At the TASK level, CuGaSi₂As₄ (space group I-4) shows a calculated energy difference ΔE_g between the smallest direct and fundamental band gaps in TASK of 0.29 eV.
According to TASK, HfZr5N8 (space group Cm) has a calculated energy difference ΔE_g between the smallest direct and fundamental band gaps in TASK of 0.22 eV.